DFT results

* CaPd₃Se₄ (space group Pm-3n): r2SCAN total magnetic moment 0.00 μB per formula unit
* Tl₄Ca₃O₉ (space group Cm): r²SCAN0 net magnetic moment 0.00 μB/formula unit
* LaFe2Si (space group R-3m): HSE06 (remark: other calculations of this phase find no net moment) magnetic moment per formula unit 4.68 μB
* VPt2S6 (space group P-3m1): HSEsol (remark: another spin order may be lower) net moment 1.05 μB/formula unit
* In2S3 (space group R-3c): PBE net magnetic moment 0.00 μB/formula unit
* CaThF₆ (space group P321): HSE06 net magnetic moment 0.00 μB/formula unit
* Ca₂RhNbO₆ (space group P2₁/c): r2SCAN magnetic moment 0.00 μB per formula unit
* Mn₃Ni₃SbP₂ (space group P-6): LDA (remark: another spin order may be lower) magnetic moment per formula unit 6.66 μB
* CsTl₄Sb₂ (space group Cmmm): r²SCAN+rVV10 total magnetic moment per formula unit 0.00 μB
* VCrGeC (space group P-3m1): r2SCAN net magnetic moment 0.00 μB per formula unit
* Mn₂AsP (space group Pmmn): r2SCAN net magnetic moment 0.00 μB per formula unit
* Bi₃NbO₇ (space group P-1): r²SCAN+rVV10 magnetic moment per formula unit 0.00 μB